Computed values

| Formula | Space group | Method | Result |
|---|---|---|---|
| W₃MoSSe₇ | P3m1, no. 156 | rev-vdW-DF2 | volume of the conventional unit cell 242.8 Å³; number of formula units Z 1 |
| ordered Ba₂Hg₀.₅Zn₀.₅P₂ | Cm, no. 8 | r²SCAN+rVV10 | volume of the conventional unit cell 601.0 Å³; number of atoms in the cell 20; volume per atom 30.05 Å³ |
| 2H-WS2 | P63/mmc | DFT (r2SCAN) | volume of the conventional unit cell 114.6 Å³; number of formula units Z 2 |
| orthorhombic LaGaO₃ | - | MACE-MPA-0 (machine-learned potential) | volume of the conventional unit cell (20 atoms) 243.9 Å³ |
| In₃AlAs₄ | R3m, no. 160 | DFT-PBEsol | volume of the conventional unit cell (hexagonal axes) 644.0 Å³; number of formula units Z 3 |
| Pd₂CuIn | P4/mmm, no. 123 | DFT (r2SCAN) | volume of the conventional unit cell 60.96 Å³; number of formula units Z 1 |
| YGaF6 | Fm-3m | DFT (LDA) | volume of the conventional unit cell 519.5 Å³; number of formula units Z 4; volume per atom 16.23 Å³ |
| ScB₂As₃ | P3̄m1, no. 164 | PBE+D3(BJ) | volume of the conventional unit cell 188.1 Å³; number of formula units Z 2; volume per atom 15.68 Å³ |
| ZnSe | - | MACE-MPA-0 (machine-learned potential) | volume of the conventional unit cell 189.9 Å³; number of formula units Z 4 |
| Pb2BiO4Cl | P4mm | HSE06+D3 | volume of the conventional unit cell (Z = 1) 128.4 Å³ |
| B1 NaF | - | DFT-PBE | volume of the conventional unit cell (Z = 4) 104.9 Å³ |
| Sc3MgCu8 | P3m1 | DFT (r2SCAN) | volume of the conventional unit cell 174.5 Å³; number of atoms in the cell 12 |
| Ba₂PtAu | Amm2, no. 38 | hybrid DFT (HSE06) | volume of the conventional unit cell 256.3 Å³; number of atoms in the cell 8; volume per atom 32.03 Å³ |
| Al₁₀Ge₂O₁₉ | P1, no. 1 | DFT (r2SCAN) | volume of the conventional unit cell (Z = 1) 354.3 Å³; volume per atom 11.43 Å³ |
| CsTi₄Hg₄ | Cmmm, no. 65 | DFT (r2SCAN) | volume of the conventional unit cell 453.4 Å³; number of formula units Z 2; volume per atom 25.19 Å³ |
| MoPd | Pmma | DFT (LDA) | volume of the conventional unit cell 57.41 Å³; number of formula units Z 2 |
| Hf₈Ru₃Pd | P4/mmm, no. 123 | DFT-PBEsol | volume of the conventional unit cell (12 atoms) 218.1 Å³ |
| RbMn₄O₈ | C2/m, no. 12 | DFT (r2SCAN) | volume of the conventional unit cell (Z = 2) 281.8 Å³ |
| cubic ZrO | - | MS0 | volume of the conventional unit cell 96.06 Å³; number of atoms in the cell 8 |
| ordered ZrIn₀.₅Al₀.₅ | I4̄m2, no. 119 | DFT-PBEsol | volume of the conventional unit cell (8 atoms) 164.0 Å³; volume per atom 20.50 Å³ |
| ordered GdInSe₂.₅S₀.₅ | Cm, no. 8 | rVV10 | volume of the conventional unit cell 586.1 Å³; number of atoms in the cell 20 |
| InGaAlAs₃ | P3m1, no. 156 | GFN1-xTB (tight binding) | volume of the conventional unit cell (Z = 1) 143.1 Å³ |
| CsKZrF₆ | P312, no. 149 | DFT-PBEsol | volume of the conventional unit cell (Z = 1) 206.7 Å³; volume per atom 22.97 Å³ |
| La3Ru2Ge3 | C2/m | r²SCAN+D3(BJ) | volume of the conventional unit cell 370.0 Å³; number of atoms in the cell 16 |
| K₃Cd₂Cl₇ | I4/mmm, no. 139 | DFT-PBEsol | volume of the conventional unit cell (Z = 2) 680.0 Å³ |
| BaAu2O2 | I41/amd | DFT (LDA) | volume of the conventional unit cell 362.2 Å³; number of atoms in the cell 20 |
| Pd4AgAl5 | P4/mmm | PET-OMat-S (machine-learned potential) | volume of the conventional unit cell 149.5 Å³; number of atoms in the cell 10 |
| Cr₂₃C₆ | Fm3̄m, no. 225 | MACE-MPA-0 (a learned potential that was trained on PBE), at its own relaxed structure and not DFT's | volume of the conventional unit cell 1167 Å³; number of atoms in the cell 116 |
| B2 CoGa | Pm3̄m, no. 221 | RPBE | volume of the conventional unit cell (2 atoms) 24.60 Å³ |
| Rb₂Mn₂C₁₂O₁₂·2H₂O | P2₁/c, no. 14 | DFT (r2SCAN) | volume of the conventional unit cell (Z = 2) 776.6 Å³; volume per atom 11.42 Å³ |
| ZrMo₂SnSe₈ | P2/m, no. 10 | r²SCAN+rVV10 | volume of the conventional unit cell (Z = 1) 278.9 Å³ |
| Li₃P | R3m, no. 160 | LAK | volume of the conventional unit cell (hexagonal axes, 36 atoms) 520.6 Å³ |